Calculations on C2H6Zn (P2_1/c) with HSE06+D3 yield a volume of the unit cell (36 atoms) of 358.1 Å³. Calculations on Ga2Hf (Cmmm) with PBEsol yield a cell volume (12 atoms) of 204.9 Å³. With r2SCAN+rVV10, we obtain for BiInLa4O (Cmcm) a volume of the unit cell (Z = 4) of 835.8 Å³ and a volume per atom of 29.85 Å³. With rev-vdW-DF2, we obtain for Ge2S3Se (P3m1) a unit-cell volume (12 atoms) of 246.2 Å³.